Computed values

DFT-r2SCAN predicts that a-HfO2 covered by crystalline NbVN2, interfacial oxygen 2 nm⁻² (remark: a learned potential made the glass) has a workfunction of the detached gate metal of 4.587 eV and an ideal work of separation with unrelaxed surfaces of 3.283 J/m2.
DFT-r2SCAN gives Ta11W (Cmmm) a λ at the reflectance dip of 560 nm and a dip reflectance of 38 %.
r2SCAN+U predicts that rhombohedral MnZr4(PO4)6 (#148) has a shortest P–O bond length of 1.51 Å, a shortest Zr–O bond length of 2.01 Å and a shortest Mn–O bond length of 2.28 Å.
r2SCAN + SOC predicts that tetragonal DyIrSi3 (#107) (remark: The undoped crystal's own electrons and holes change the coefficient by 10 μV/K or more up to 10²¹ per cm³ at 300 K, up to 10²¹ at 600 K and up to 10²¹ at 900 K, and the second set's often at heavier doping and lower temperature too. Those values hang on the overlap, and on giving electrons and holes the same relaxation time. In the DFT code and without spin-orbit coupling, HSE06 gives these bands no gap) has a 300 K thermoelectric power (TEP) without doping of 2 μV/K, a 600 K thermoelectric power (TEP) without doping of 3 μV/K and a 900 K thermoelectric power (TEP) without doping of 5 μV/K.
DFT-r2SCAN predicts that monoclinic Ba2Pd6ZnAs (#12) has a CIELAB lightness L* of 76, an a* value of -1, a CIELAB b* of -1 and a chroma (C*_ab) of 2.
DFT-r2SCAN predicts that tetragonal Hf2FeNi (#123) has a N(E_F) of 0.68 per eV per atom.
DFT-r2SCAN predicts that amorphous Ta67Nb24La9 oxide (remark: a learned potential made the glass) has a total dielectric constant (electronic + ionic) of 24.559.
DFT-r2SCAN gives orthorhombic PdRhTe (#62) an average QTAIM charge of Pd of -0.11 e, an average QTAIM charge of Rh of -0.22 e and an average QTAIM charge of Te of 0.33 e.
DFT-r2SCAN predicts that Y3Ir3In2Sn (Amm2) has an average Bader volume of Y of 15.0 Å³, an average Bader volume of Ir of 27.8 Å³, an average Bader volume of In of 20.6 Å³ and an average Bader volume of Sn of 21.2 Å³.
r2SCAN shifted to the HSE06 gap predicts that monoclinic CuNb2O6 has a lowest photon energy with direct absorption coefficient α_dir ≥ 1 μm⁻¹ of 3.75 eV, a theoretical absorption threshold measured from the band-gap energy of 0.09 eV, a lowest photon energy with direct absorption coefficient α_dir ≥ 10 μm⁻¹ of 5.16 eV, a direct optical absorption coefficient α at λ = 589 nm of 0.00 per μm and an ideal solar cell efficiency for a 0.5 μm thick absorber with direct absorption only of 0.4 %.
DFT-PBEsol gives NaFeS3 (R-3) a bulk modulus of 40 GPa.
r2SCAN+U gives monoclinic RbFeCrF6 (#5) a heat of formation of -2.90 eV atom⁻¹.
DFT-PBEsol gives the L12 Ni3Ge (111) surface (#221) (non-spin-polarized) a workfunction of 5.02 eV.
HSE06 + SOC gives free holes in monoclinic Ag2Ga2Te3Se (#5) a S at carrier concentration 1e+18 cm⁻³ and T = 600 K of 525 μV/K, a S at carrier concentration 1e+19 cm⁻³ and T = 600 K of 333 μV/K, a S at carrier concentration 1e+20 cm⁻³ and T = 600 K of 176 μV/K and a S at carrier concentration 1e+21 cm⁻³ and T = 600 K of 68 μV/K.
PET-OMAD-S+D3(BJ) (machine-learned potential) gives cubic BeZn3Te4 (#215) a heat of formation of -0.30 eV atom⁻¹.
r2SCAN+SOC predicts that tetragonal Nb2Co4AlGa (#123) (m/n superlattice, m = 1, n = 1) has an electronic DOS in a window of about ±0.4 eV centered on the Fermi energy of 0.246 states/eV per atom, a maximum local spin moment of 1.154 Bohr magnetons and a max. abs. orbital moment on a single atom of 0.031 Bohr magnetons.